tetragonal Sn$_2$Co (I4/mcm, no. 140), under uniaxial strain of +3% in the [110] direction, other dimensions fixed / r2SCAN / average nearest-neighbor distance ⟨d$_{NN}$⟩ 2.734 Å / minimum first-shell coordination distance d$_{min}$ of Co 2.713 Å / largest Co–ligand distance in the first coordination shell 2.769 Å
cubic Pt$_3$Co (Pm-3m, no. 221) / r2SCAN / scattering efficiency of the most intense Raman band 0 ×10⁻⁹ per cm per sr / differential Raman cross section per unit volume summed over all lines 0 ×10⁻⁹ per cm per sr
tetragonal AlFe$_2$Ge (P4/mmm, no. 123) / r2SCAN / unscreened intraband plasma energy 4.19 eV / lowest volume plasmon energy E$_p$ 20.28 eV / solar absorptance at zero transmittance 48 % / visible light transmittance of a 10 nm film 31 % / absorptive part ε$_2$ of the interband dielectric function averaged from 800 to 2500 nm 21
Ca3ScSe4 (Cmmm) / r2SCAN / nearest-neighbour bond length d(Sc–Se) 2.81 Å / nearest-neighbour bond length d(Ca–Se) 2.90 Å
orthorhombic ordered In$_{0.75}$Ga$_{0.25}$ (Cmcm, no. 63) / r2SCAN / CIE 1976 lightness 96 / CIELAB a* 0.00 / color parameter b* 0.00 / CIELAB chroma C* 0.00
monoclinic C$_{12}$H$_8$Ag$_2$N$_4$ (C2/c, no. 15) / r2SCAN+rVV10 / electron density-of-states effective mass 6.7 mₑ / effective density of states in the conduction band at room temperature 4.4e+20 per cm³ / E$_{CB2}$ − E$_{CB1}$ 0.00 eV / effective mass of holes 3.1 mₑ / effective hole mass for density of states calculations 2.8 mₑ / valence-band effective DOS at room temperature 1.2e+20 per cm³
trigonal Mg$_2$SiO$_4$ (P-3m1, no. 164), magnesium-on-silicon antisite defect (MgSi), in the growth environment that most promotes this defect / r2SCAN with HSE06 band edges (remark: further charges may be stable) / formation energy (charge -1, Fermi level at VBM) 6.07 eV / formation energy (charge -2, Fermi level at VBM) 9.21 eV
monoclinic C$_{14}$H$_{22}$O$_2$ (P2$_1$, no. 4) / r2SCAN + spin-orbit coupling / spin splitting of the valence band 1 meV / spin splitting of the conduction band 0.00 meV
orthorhombic Al$_4$La$_2$O$_9$ (Pbam, no. 55) / an estimate of Ce³⁺'s light (r2SCAN+U ΔSCF and a learned potential's force constants, scaled to measurement) / estimated Ce³⁺ 5d→4f emission energy 2.03 eV
Cd2Zn3Te5 (I-4m2) / HSE03 / theoretical smallest valence-to-conduction band gap at the same k-point 1.673 eV; vs experimental value: Cd0.4Zn0.6Te (alloy, zincblende, F-43m): optical gap 1.7 eV (film, direct, thermally evaporated, annealed at 400 C in Ar, UV-VIS-NIR spectroscopy)
orthorhombic Ga$_3$NiLa$_2$ (Fmmm, no. 69) / r2SCAN / bare plasma frequency ω$_{pl}$ 2.91 eV / rms electron group velocity at E$_F$ 2.72 ×10⁵ m/s / ρ$_0$ × λ 19.2 ×10⁻¹⁶ Ω m² / lowest plasma frequency ω$_p$ 2.63 eV / plasma frequency along the direction where it is highest 3.09 eV / electrical resistivity times electron mean free path (ρ·λ) for transport along the best axis 18.7 ×10⁻¹⁶ Ω m²
monoclinic GeSb$_4$S$_7$ (P2$_1$/m, no. 11), sulfur interstitial (S$_{i}$), in the growth environment that most promotes this defect / r2SCAN+rVV10 with HSE06 band edges (remark: further charges may be stable) / formation energy (charge +2, Fermi level at VBM) 0.50 eV / formation energy (charge +1, Fermi level at VBM) 1.09 eV / formation energy (charge 0, Fermi level at VBM) 1.52 eV / formation energy (charge -1, Fermi level at VBM) 2.92 eV / formation energy (charge -2, Fermi level at VBM) 3.42 eV
orthorhombic Sn$_2$CaS$_4$ (Ama2, no. 40), substitutional bismuth impurity at the tin site (BiSn) (4-fold site), 6.25% Bi doping / WC / theoretical widest DOS gap near the Fermi level E$_F$ 0.771 eV / theoretical electronic gap between occupied and empty levels 0.000 eV
tetragonal CrCu$_2$S$_4$ (I-42m, no. 121), holes / r2SCAN + spin-orbit coupling (remark: The undoped crystal's own electrons and holes change the coefficient by 10 μV/K or more up to 10¹⁹ per cm³ at 600 K and up to 10²⁰ at 900 K, and the second set's often at heavier doping and lower temperature too. Those values hang on the gap, and on giving electrons and holes the same relaxation time. r2SCAN usually makes a gap too narrow. HSE06 gives these bands a gap of 1.15 eV) / absolute Seebeck coefficient S(T = 900 K) at doping level N = 1e+18 cm⁻³ 190 μV/K / absolute Seebeck coefficient S(T = 900 K) at doping level N = 1e+19 cm⁻³ 207 μV/K / absolute Seebeck coefficient S(T = 900 K) at doping level N = 1e+20 cm⁻³ 267 μV/K / absolute Seebeck coefficient S(T = 900 K) at doping level N = 1e+21 cm⁻³ 146 μV/K
InTi$_2$N MAX phase / r2SCAN / mean linear CTE at room temperature 9.1 10⁻⁶/K / linear thermal expansivity α averaged over the range 300–1000 K 10.5 10⁻⁶/K / coefficient of thermal expansion at room temperature in the full quasiharmonic approximation 9.6 10⁻⁶/K / electronic component α$_e$ of the coefficient of thermal expansion 0.2 10⁻⁶/K / thermodynamic Gruneisen parameter (300 K) 1.62 / isochoric temperature derivative of pressure at room temperature 3.9 MPa/K
rhombohedral MnZnNa$_2$Cl$_6$ (R3, no. 146) / DD-r2SCANH / theoretical electronic band gap 5.65 eV
monoclinic CuBiSrOSe$_2$ (P2$_1$/m, no. 11), holes / HSE06 + spin-orbit coupling / absolute Seebeck coefficient S(T = 600 K) at doping level N = 1e+18 cm⁻³ 719 μV/K / absolute Seebeck coefficient S(T = 600 K) at doping level N = 1e+19 cm⁻³ 520 μV/K / absolute Seebeck coefficient S(T = 600 K) at doping level N = 1e+20 cm⁻³ 322 μV/K
V3GaO8 (Cm), -3.6% uniaxial strain along [010], other dimensions held / SevenNet-l3i5 (machine-learned potential) (remark: without LO-TO splitting) / highest optical phonon frequency at Γ 886 cm⁻¹
RbMnPaS3 (Cmcm) / HSE06 / theoretical bandgap E$_g$ for a single spin orientation 3.14 eV
enargite-type Cu$_3$SbS$_4$(010), CuSbS-terminated, with S beneath / r2SCAN / work function φ 5.29 eV
monoclinic BiBa$_2$SbO$_6$, bismuth-on-barium antisite defect (BiBa), in the growth environment that most promotes this defect / r2SCAN with HSE06 band edges (remark: further charges may be stable) / formation energy (charge 0, Fermi level at VBM) 1.52 eV
rhombohedral ordered Mg$_{0.5}$Cd$_{0.5}$O (R-3m, no. 166), ε$_{biax}$ = +2.4% in the (0001) plane, all other strains zero / PET-OMAD-S (machine-learned potential) / energy relative to the unstrained structure 12.53 meV/atom / average in-plane stress (tensile positive) 7.066 GPa
orthorhombic Ga$_2$CdCl$_4$ (Pbam, no. 55) / r2SCAN+rVV10 / VBM-referenced center of mass of the occupied Cl 3p partial DOS -2.88 eV
monoclinic Bi$_2$AgS$_3$Cl (P2$_1$/m, no. 11), holes / r2SCAN + spin-orbit coupling (remark: The undoped crystal's own electrons and holes change the coefficient by 10 μV/K or more up to 10¹⁸ per cm³ at 600 K and up to 10¹⁹ at 900 K, and the second set's often at heavier doping and lower temperature too. Those values hang on the gap, and on giving electrons and holes the same relaxation time. r2SCAN usually makes a gap too narrow. HSE06 gives these bands a gap of 1.16 eV) / peak thermoelectric power factor per relaxation time at room temperature 34 ×10¹⁰ W/(m K² s) / peak thermoelectric power factor per relaxation time at 600 K 68 ×10¹⁰ W/(m K² s) / peak thermoelectric power factor per relaxation time at 900 K 91 ×10¹⁰ W/(m K² s)
tetragonal Bi$_2$OSe$_2$ (P4/nmm, no. 129) / G0W0 with spin-orbit coupling / theoretical electronic band gap 0.66 eV
La2CoCuAu (Cmcm) / r2SCAN / closest Co–Co contact distance 2.33 Å / nearest-neighbour bond length d(Co–Cu) 2.41 Å / nearest-neighbour bond length d(Cu–Au) 2.66 Å / nearest-neighbour bond length d(La–Co) 2.83 Å
trigonal BaSb$_2$O$_6$(10-12) with a tetragonal WO$_3$(001) overlayer / r2SCAN+rVV10 / W$_{sep}$ 0.832 J m-2 / shortest nearest-neighbor distance across the interface 1.95 Å / interface dipole -0.271 eV
tetragonal CdPb$_4$S$_3$Se$_2$ (I4mm, no. 107), ε$_{biax}$ = +2.25% in the (110) plane, all other strains zero / r2SCAN / lowest zone-centre optic mode frequency (negative when imaginary) -67.31 cm⁻¹
tetragonal Mo$_4$Ta (I4/mmm, no. 139) / r2SCAN / real permittivity ε′ at 633 nm -1.4 / optical dielectric constant (imaginary part, 633 nm) 30
Nb6OsAl (Pm-3), (221) surface / r2SCAN / work function φ 3.77 eV
orthorhombic AlHgNO (Pmma, no. 51) / HSE06 / formation energy per atom -1.11 eV/atom
Ni3CrSe4 (P-43m) / r2SCAN + spin-orbit coupling / nickel orbital moment m$_{orb}$ for S ∥ c 0.056 μ_B / Ni orbital moment for magnetization along the a axis 0.048 μ_B